Calculated properties

[r2SCAN+rVV10] Sr₄BN₃F₂ (space group R3̄m): lowest optical phonon frequency = 46 cm-1, highest Γ-point phonon frequency including LO–TO splitting = 1859 cm-1, total bandwidth of hyperbolic dispersion = 337 cm-1
[r2SCAN+rVV10] Cs₆O₂Te (space group P31m): lowest optical phonon frequency = 4 cm-1, highest Γ-point phonon frequency including LO–TO splitting = 348 cm-1, total bandwidth of hyperbolic dispersion = 150 cm-1
[r2SCAN+rVV10] K4HfTe3Cl2 (space group P21/m): lowest optical phonon frequency = 37 cm-1, highest Γ-point phonon frequency including LO–TO splitting = 207 cm-1
[r2SCAN+rVV10] Bi(BF4)F2 (space group P1): lowest optical phonon frequency = 74 cm-1, highest Γ-point phonon frequency including LO–TO splitting = 1201 cm-1, total bandwidth of hyperbolic dispersion = 545 cm-1, frequency of the softest polar mode = 74 cm-1
[r2SCAN+rVV10] PdHfTe₂ (space group P3m1): lowest optical phonon frequency = 78 cm-1, highest Γ-point phonon frequency including LO–TO splitting = 201 cm-1
[r2SCAN+rVV10] lead iodide (space group Fm3̄m): lowest optical phonon frequency = 36 cm-1, maximum phonon frequency ω_max = 102 cm-1
[r2SCAN+rVV10] RbNaZrSe₃ (space group C2/c): lowest optical phonon frequency = 31 cm-1, highest Γ-point phonon frequency including LO–TO splitting = 317 cm-1, ν(Na) for oscillation in unison with its own images = 167 cm-1
[r2SCAN+rVV10] NaAlSiTe₄ (space group I222): lowest optical phonon frequency = 29 cm-1, highest Γ-point phonon frequency including LO–TO splitting = 382 cm-1, ν(Na) for oscillation in unison with its own images = 91 cm-1
[r2SCAN+rVV10] NaAlSe₂ (space group I4/mcm): lowest optical phonon frequency = 75 cm-1, highest Γ-point phonon frequency including LO–TO splitting = 413 cm-1, total bandwidth of hyperbolic dispersion = 99 cm-1
[r2SCAN+rVV10] Cd(OCN)₂ (space group P3̄m1): lowest optical phonon frequency = -36 cm-1, highest Γ-point phonon frequency including LO–TO splitting = 2341 cm-1
[r2SCAN+rVV10] ordered CsSn₀.₅Ge₀.₅Br₃ (space group Cm): lowest optical phonon frequency = 27 cm-1, highest Γ-point phonon frequency including LO–TO splitting = 196 cm-1, ν(Cs) for oscillation in unison with its own images = 35 cm-1
[r2SCAN+rVV10] TlPb₂InS₄ (space group Cmmm): lowest optical phonon frequency = 37 cm-1, highest Γ-point phonon frequency including LO–TO splitting = 263 cm-1
[r2SCAN+rVV10] bismuth selenochloride (space group Pnma): lowest optical phonon frequency = 23 cm-1, highest Γ-point phonon frequency including LO–TO splitting = 218 cm-1
[r2SCAN+rVV10] VO₂(ClO₂) (space group Cc): lowest optical phonon frequency = 92 cm-1, highest Γ-point phonon frequency including LO–TO splitting = 1021 cm-1, total bandwidth of hyperbolic dispersion = 517 cm-1, frequency of the softest polar mode = 248 cm-1
[r2SCAN+rVV10] Y₂AsO₄(N₃) (space group P1̄): lowest optical phonon frequency = 74 cm-1, highest Γ-point phonon frequency including LO–TO splitting = 2265 cm-1, total bandwidth of hyperbolic dispersion = 565 cm-1, frequency of the softest polar mode = 95 cm-1
[r2SCAN+rVV10] ZrO(C₄O₄) (space group P1): lowest optical phonon frequency = 89 cm-1, highest Γ-point phonon frequency including LO–TO splitting = 1853 cm-1, total bandwidth of hyperbolic dispersion = 751 cm-1, frequency of the softest polar mode = 89 cm-1